Formula; Space group; expt.; Theory; Bulk modulus [GPa]
Ti4AuSiN2; P-6m2; -; r2SCAN; 192
HfFe3As4 (hafnium iron arsenide); Pm; -; r2SCAN; 80
cubic Laves phase ZrCr2; -; bulk modulus 162 GPa (C15); vdW-DF3-opt2; 189
Sc3TiNb3N8; R-3m; -; r2SCAN; 246
SrSbO3; P2_1/c; -; r2SCAN; 139
Zr4SnTa2O14; C2/c; -; r2SCAN; 155
Y2Ru2CP2; C2/m; -; r2SCAN; 137
B2 uranium monoarsenide; -; bulk modulus 121.6 GPa (8-coordinate, high-pressure phase); r2SCAN; 103
SrMnF6 (strontium manganese fluoride); R-3m; -; PET-OMat-S (machine-learned potential); 54
ScAlO3 (scandium orthoaluminate); P6_3cm; ScAlO3 (orthorhombic perovskite, Pnma): bulk modulus 232 GPa (298 K); r2SCAN; 204
CsRbSe5 (cesium rubidium selenide); Cm; -; r²SCAN+rVV10; 20
Li7Pb2; P-3m1; -; r2SCAN; 26
Sr2Ru2Ge2N; C2/m; -; r2SCAN; 72
RbNa2As (rubidium sodium arsenide); Fm-3m; -; r²SCAN+rVV10; 24
La2NiCuZn4; Amm2; -; r2SCAN; 74
NbPdS2 (niobium palladium sulfide); R-3m; -; PBEsol; 124